BiNiTaO6 in #102, temperature: 300 K | r²SCAN+U | ω at 50% κ_ph accumulation: 61 cm-1 | ω at 90% κ_ph accumulation: 181 cm-1
monoclinic Y2O3 in C2/m, at 300 K | r²SCAN | ω at 50% κ_ph accumulation: 64 cm-1 | ω at 90% κ_ph accumulation: 213 cm-1
InAlWO6 in #163, temperature: 600 K | r²SCAN | ω at 50% κ_ph accumulation: 71 cm-1 | ω at 90% κ_ph accumulation: 201 cm-1
fergusonite LaNbO4 in #15, temperature: 600 K | r²SCAN | ω at 50% κ_ph accumulation: 76 cm-1 | ω at 90% κ_ph accumulation: 414 cm-1
Mg14NiVO16 in P4/mmm, at 300 K | r²SCAN+U | ω at 50% κ_ph accumulation: 93 cm-1 | ω at 90% κ_ph accumulation: 321 cm-1
Sr2MgAs2 in #36, temperature: 600 K | r²SCAN+rVV10 | ω at 50% κ_ph accumulation: 43 cm-1 | ω at 90% κ_ph accumulation: 107 cm-1
Sc2S3 in #15, temperature: 600 K | r²SCAN | ω at 50% κ_ph accumulation: 62 cm-1 | ω at 90% κ_ph accumulation: 175 cm-1
ZnInGaTeSe3 in P1, at 300 K | r²SCAN+rVV10 | ω at 50% κ_ph accumulation: 33 cm-1 | ω at 90% κ_ph accumulation: 61 cm-1
TiSn2O6 in P42/mnm, at 600 K | r²SCAN | ω at 50% κ_ph accumulation: 82 cm-1 | ω at 90% κ_ph accumulation: 240 cm-1
6H-ZnSe, temperature: 300 K | r²SCAN | ω at 50% κ_ph accumulation: 42 cm-1 | ω at 90% κ_ph accumulation: 102 cm-1
GaNbO4 in C2/m, at 300 K | r²SCAN | ω at 50% κ_ph accumulation: 67 cm-1 | ω at 90% κ_ph accumulation: 248 cm-1
Mg3In2Se6 in #146, temperature: 600 K | r²SCAN+rVV10 | ω at 50% κ_ph accumulation: 28 cm-1 | ω at 90% κ_ph accumulation: 75 cm-1
GdLu3S6 in #11, temperature: 600 K | r²SCAN | ω at 50% κ_ph accumulation: 44 cm-1 | ω at 90% κ_ph accumulation: 100 cm-1
Cu3(AsO4)2 in #2, temperature: 600 K | r²SCAN | ω at 50% κ_ph accumulation: 61 cm-1 | ω at 90% κ_ph accumulation: 193 cm-1
NbCoSn half-Heusler, temperature: 600 K | r²SCAN | ω at 50% κ_ph accumulation: 97 cm-1 | ω at 90% κ_ph accumulation: 195 cm-1
sulvanite-type Cu3TaSe4, temperature: 600 K | r²SCAN | ω at 50% κ_ph accumulation: 29 cm-1 | ω at 90% κ_ph accumulation: 56 cm-1